First-principles data

Within r²SCAN+rVV10, orthorhombic CuIO2Rb3 in Fmmm, #69 is found to have a cell volume V (Z = 8) of 1484 Å³.

KLiF2 in Pnma was studied in r2SCAN, where its cell volume V (16 atoms) equals 225.6 Å³.